With r2SCAN+rVV10, we obtain for CuDyBaTe3 [Cmcm, #63] (evaluated at temperature T = 300 K) a median MFP of heat-carrying phonons of 19 nm, a median group velocity of heat-carrying phonons of 1.6 km s⁻¹ and a median relaxation time τ of the heat carriers of 12 ps. Calculations on Sr4NF5 [Immm, #71] (evaluated at temperature T = 300 K) with r2SCAN yield a median MFP of heat-carrying phonons of 14 nm, a median group velocity of heat-carrying phonons of 2.3 km s⁻¹ and a median relaxation time τ of the heat carriers of 6.6 ps. With r2SCAN, we obtain for ZnGeF6 [R-3, #148] (evaluated at temperature T = 300 K) a median MFP of heat-carrying phonons of 19 nm, a median group velocity of heat-carrying phonons of 3.0 km s⁻¹ and a median relaxation time τ of the heat carriers of 6.8 ps. Calculations on MgAg2SiSe4 [I-42m, #121] (evaluated at temperature T = 300 K) with r2SCAN+rVV10 yield a median MFP of heat-carrying phonons of 3.5 nm, a median group velocity of heat-carrying phonons of 1.6 km s⁻¹ and a median relaxation time τ of the heat carriers of 1.8 ps.